rhombohedral O24 P6 Ta3 Te1 (R3) / DFT (r2SCAN) / bulk/shear modulus ratio: 1.91 / longitudinal wave velocity: 4.60 km/s / transverse acoustic velocity: 2.55 km/s / average elastic wave velocity v_m: 2.84 km/s / Debye temperature (Θ_D): 348 K / κ_ph,min: 0.91 W m-1 K-1
cubic Ce1 Pt3 (Pm-3m) / DFT (r2SCAN) (remark: metallic, and in good metals electrons carry most of the heat) / bulk/shear modulus ratio: 2.71 / longitudinal wave velocity: 4.07 km/s / transverse acoustic velocity: 2.02 km/s / average elastic wave velocity v_m: 2.27 km/s / Debye temperature (Θ_D): 259 K / κ_ph,min: 0.66 W m-1 K-1